According to DFT-r2SCAN, GaIrTi2 in #65 has an energy above the convex hull of 35 meV per atom, an E_coh of 5.55 eV atom⁻¹, a D(EF) of 0.64 per eV per atom, a γ_band of 6.04 mJ/(mol K²), a D_calc of 9.82 g/cm3 and an E_form (SOC) of -0.716 eV atom⁻¹. According to DFT-r2SCAN, Au3Sr2 in #63 has an energy above the convex hull of 10 meV per atom, an E_coh of 3.57 eV atom⁻¹, a D(EF) of 0.37 per eV per atom, a γ_band of 4.40 mJ/(mol K²), a D_calc of 9.30 g/cm3 and an E_form (SOC) of -0.787 eV atom⁻¹. According to DFT-r2SCAN, Ta6Cr5Ru in Immm has an energy above the convex hull of 63 meV per atom, an E_coh of 6.01 eV atom⁻¹, a D(EF) of 0.64 per eV per atom, a γ_band of 18.2 mJ/(mol K²), a D_calc of 13.39 g/cm3 and an E_form (SOC) of -0.064 eV atom⁻¹. According to DFT-r2SCAN, CaNiZn in Pnma has an energy above the convex hull of 35 meV per atom, an E_coh of 2.94 eV atom⁻¹, a D(EF) of 0.44 per eV per atom, a γ_band of 3.12 mJ/(mol K²) and a D_calc of 5.00 g/cm3. At the DFT-r2SCAN level, BiCoSc in #216 shows an energy above the convex hull of 230 meV per atom, an E_coh of 4.02 eV atom⁻¹, a D(EF) of 0.86 per eV per atom, a γ_band of 6.06 mJ/(mol K²), a D_calc of 8.52 g/cm3 and an E_form (SOC) of -0.295 eV atom⁻¹. At the DFT-r2SCAN level, Ca2LaZn2In2 in R-3m shows an energy above the convex hull of 63 meV per atom, an E_coh of 2.71 eV atom⁻¹, a D(EF) of 0.37 per eV per atom, a γ_band of 6.09 mJ/(mol K²) and a D_calc of 5.00 g/cm3. At the DFT-r2SCAN level, Ga3Mg2Ru in #63 shows an energy above the convex hull of 0.0 meV per atom, an E_coh of 3.37 eV atom⁻¹, a D(EF) of 0.47 per eV per atom, a γ_band of 6.66 mJ/(mol K²) and a D_calc of 6.08 g/cm3. At the DFT-r2SCAN level, Ni3Y2Zn in #194 shows an energy above the convex hull of 44 meV per atom, an E_coh of 4.32 eV atom⁻¹, a D(EF) of 0.55 per eV per atom, a γ_band of 7.86 mJ/(mol K²) and a D_calc of 7.30 g/cm3. According to DFT-r2SCAN, Ba2Pd7In12 in P-6 has an energy above the convex hull of 26 meV per atom, an E_coh of 3.51 eV atom⁻¹, a D(EF) of 0.37 per eV per atom, a γ_band of 18.3 mJ/(mol K²) and a D_calc of 8.55 g/cm3. At the r2SCAN+U level, CrMg6MnO8 in #123 shows an energy above the convex hull of 98 meV per atom, a D(EF) of 0.05 per eV per atom, a γ_band of 1.8 mJ/(mol K²) and a D_calc of 4.06 g/cm3. According to DFT-r2SCAN, Rh2IrPt2 in Immm has an energy above the convex hull of 18 meV per atom, an E_coh of 5.90 eV atom⁻¹, a D(EF) of 1.31 per eV per atom, a γ_band of 15.45 mJ/(mol K²), a D_calc of 18.14 g/cm3 and an E_form (SOC) of -0.028 eV atom⁻¹. According to DFT-r2SCAN, Pd8GeP2 in C2/m has an energy above the convex hull of 41 meV per atom, an E_coh of 4.42 eV atom⁻¹, a D(EF) of 0.37 per eV per atom, a γ_band of 9.5 mJ/(mol K²) and a D_calc of 10.17 g/cm3.